Calculated properties

C6H14CuO8 [P2_1/c] / r2SCAN+rVV10 shifted to the HSE06 gap / long-wavelength refractive index: 1.55 / electronic dielectric constant: 2.42 / refractive index at 589 nm: 1.57 / optical birefringence (λ → ∞): 0.089 / Δn at 589 nm: 0.093 / Abbe's number: 70
InAl2N3 [Cmc2_1] / DFT-r2SCAN / elastic stiffness constant C44: 95.9 GPa / elastic stiffness constant C55: 94.1 GPa / elastic stiffness constant C66: 103 GPa
CsYZnBr6 [P312] / r2SCAN+rVV10 / minimum zinc–bromine bond distance d_min: 2.63 Å / minimum yttrium–bromine bond distance d_min: 2.79 Å / minimum cesium–bromine bond distance d_min: 3.56 Å
C22H14 [P21], P on C's site, site 2a at 0.4 0.46 0.58 / r2SCAN+rVV10 with HSE06 band edges / E(+/0) - E_VBM: 0.59 eV / E_CBM - E(+/0): 2.38 eV / E(0/-) - E_VBM: 2.46 eV / E_CBM - E(0/-): 0.50 eV
SrAg9Zn2 [I41/amd] / DFT-r2SCAN / imaginary part of the dielectric constant due to interband transitions at 3 eV: 1.8 / imaginary part of the dielectric constant due to interband transitions at 5 eV: 4.5
Sr3GeO5 [P4/ncc], Cl on the O site (Cl_O), 4c lattice site at (0.25, 0.25, 0.21) in reduced coordinates / r2SCAN with HSE06 band edges / number of unpaired electrons in the +1 charge state: 0.00 / number of unpaired electrons in the 0 charge state: 1 / number of unpaired electrons in the -1 charge state: 0.00
gallium nitride, Sc on the Ga site paired with Cd on the Ga site (Sc_Ga–Cd_Ga) / DFT-HSE06 / binding energy of the complex for (Cd_Ga–Sc_Ga)^{0} formed from Cd_Ga^{0} + Sc_Ga^{0} (> 0 is attractive): 0.04 eV / binding energy of the complex for (Cd_Ga–Sc_Ga)^{-} formed from Cd_Ga^{-} + Sc_Ga^{0} (> 0 is attractive): 0.06 eV
AgPS [Pnma] / DFT-r2SCAN / Froehlich coupling parameter of the electron polaron: 0.507 / electron polaron binding energy: 10 meV / electron polaron effective mass: 0.53 m_e / hole Fröhlich parameter αh: 0.367 / polaron binding energy for holes: 7.3 meV / polaron-renormalized hole effective mass: 0.38 m_e
CaFeZrNbO7 [C2/c] / r2SCAN+U shifted to the HSE06 gap / direct-transition absorption onset at α = 1 × 10⁴ cm⁻¹: 3.57 eV / calculated optical absorption onset relative to Eg: 0.05 eV / direct-transition absorption onset at α = 10 × 10⁴ cm⁻¹: 4.56 eV / direct optical absorption coefficient α at λ = 589 nm: 0.00 per μm / maximum theoretical PV efficiency for a 0.5-micrometer-thick absorber (direct absorption only): 0.8 %
CdZn5S6 [R3], +3% [11-20] uniaxial strain / DFT-r2SCAN / effective mass of electrons: 0.19 m_e
RbMgScCl6 [P312] / DFT-r2SCAN / enthalpy of formation: -2.3 eV atom⁻¹
Ga5P2As3 [I-4m2], in the unit cell of In5P2As3 / DFT-PBEsol / lowest zone-center optical phonon frequency (negative if imaginary): 56.09 cm^-1
Sn3PbO8 [Immm] / DFT-r2SCAN / calculated energy gap: 0.8 eV
Fe6Ti4O15 [P-1] / r2SCAN+U / minimum titanium–oxygen bond distance d_min: 1.84 Å / minimum iron–oxygen bond distance d_min: 1.94 Å
C10H9Cl2N3O5 [P-1] / r2SCAN+rVV10 / minimum carbon–chlorine bond distance d_min: 1.72 Å
amorphous In70Si21Zn9 oxide / r2SCAN+rVV10 (remark: a learned potential made the glass; this method failed its lab check; its conductivities tend to be low) / AF thermal conductivity at 300 K: 0.689 W/(m K) / thermal diffusivity coefficient at 300 K: 0.287 mm²/s